Calculated properties

YMgZn3 in Cmcm
functional: r2SCAN
density of states at the Fermi level: 0.46 per eV per atom

Si(100)/AlInP2(100) [zincblende (110)] junction
functional: r²SCAN+rVV10 with HSE06 band edges
valence band offset ΔEv (positive if lower in the substrate): 0.41 eV
conduction band offset ΔEc (positive if lower in the substrate): -0.66 eV

Ca2Pd2Ga in C2/c
functional: r2SCAN
cell volume per atom: 21.3 Å^3/atom

Zr2CoPdCu in P21/m
functional: r2SCAN
resistivity–mean free path product along the worst axis: 30.5 ×10⁻¹⁶ Ω m²

MnP-type platinum monogermanide
functional: r2SCAN
density of states at the Fermi level: 0.24 per eV per atom

PdSe2 in Pa-3, +0.75% biaxial strain in the (001) plane
functional: PBEsol
ρ_calc: 7.517 g/cm^3
mean nearest-neighbor separation: 2.484 Å
maximum first-shell Se–neighbour separation r_max: 2.587 Å
observed: unstrained PdSe2 (distorted pyrite-type orthorhombic, Pbca): density = 6.77 g/cm³

TiGeMoO6 in P-31c
functional: r²SCAN+U
dNN(Ge–O): 1.89 Å
dNN(Ti–O): 1.96 Å
dNN(Mo–O): 2.06 Å

Lu4Hf3O12 in P-1, Lu self-interstitial
functional: r²SCAN with HSE06 band edges
remark: further charges may be stable
number of unpaired electrons in the +3 charge state: 0.00
number of unpaired electrons in the +2 charge state: 1
number of unpaired electrons in the +1 charge state: 0.00

MnHBr4 in P-1
functional: r²SCAN+U+rVV10
hole effective mass at 11 degrees from the crystallographic c direction: 1.6 m_0
hole effective mass at 23° from the a axis: 2.7 m_0
effective mass of holes at 23° to the ac-plane normal: 2.9 m_0

SrBi(BO3)2 in C2/c
functional: r2SCAN
elastic stiffness constant C44: 24.0 GPa
elastic stiffness constant C55: 27.2 GPa
elastic stiffness constant C66: 72.1 GPa
elastic stiffness constant C15: 18.2 GPa
elastic stiffness constant C25: 3.6 GPa
elastic stiffness constant C35: 16.5 GPa

AgCo4Ni3 in C2/m
functional: r2SCAN
net magnetization: 1.18 μB per atom

Pt2GeSi in Pmc21
functional: r2SCAN
cell volume per atom: 15.8 Å^3/atom

AgNb2PS10 in C2/c, (110) surface, ending in S over AgS3, P, Ag and S
functional: r²SCAN+rVV10
specific surface energy: 0.25 J m-2

BaGe2P2 (100) in P42mc, half a layer of Ba termination above Ge, from the bulk band edges
functional: HSE06
surface EA: 1.22 eV

EuIr2 in Fd-3m
functional: r²SCAN+U
mean Eu spin moment together with the spin it induces in its surroundings: 6.32 Bohr magnetons

cadmium hexacyanoruthenate(II) in P-31m
functional: r2SCAN
u_rms,∥c(N, 298 K): 0.129 Å
root-mean-square displacement of nitrogen perpendicular to the c axis at 298 K: 0.133 Å

CsScTe2 in R-3m
functional: r2SCAN
theoretical energy band gap: 1.17 eV

V2Mn3Al3 in Immm
functional: r2SCAN
V 3d electron count per atom (filled states): 4.0
centre of gravity of the occupied V 3d states with respect to the Fermi energy: -1.68 eV
Mn 3d electron count per atom (filled states): 5.8
centre of gravity of the occupied Mn 3d states with respect to the Fermi energy: -2.69 eV
Al 3p electron count per atom (filled states): 2.5
centre of gravity of the occupied Al 3p states with respect to the Fermi energy: -3.61 eV

Zn2Ni3O8 in C2/m, mobile electrons
functional: HSE06+SOC
peak τ-scaled power factor σS²/τ at 300 K: 21 ×10¹⁰ W/(m K² s)
peak τ-scaled power factor σS²/τ at 600 K: 44 ×10¹⁰ W/(m K² s)
peak τ-scaled power factor σS²/τ at 900 K: 54 ×10¹⁰ W/(m K² s)

CuInHfSeS2 in Cmcm
functional: r²SCAN shifted to the HSE06 gap
theoretical blueshift of the absorption onset from the bandgap: 0.29 eV
photon energy hν at the 10 per micron onset of direct absorption: 2.62 eV
α at 589 nm (direct transitions only): 5.9 per μm
theoretical maximum power conversion efficiency of a 0.5 μm thick solar cell from direct absorption: 23.8 %

Lu2Ni2GeSi in P-6m2
functional: PBEsol
compression modulus: 120 GPa

CuMg2GaS4 in I-42m
functional: HSE06
theoretical energy band gap: 2.96 eV

rhombohedral potassium iodate in R3m
functional: r2SCAN
highest longitudinal-optic (LO) polar mode frequency: 807 1/cm

Ge2As2Te5 in P-3m1
functional: r²SCAN+D4
exfoliation energy normalised by in-plane area: 16.9 meV Å⁻²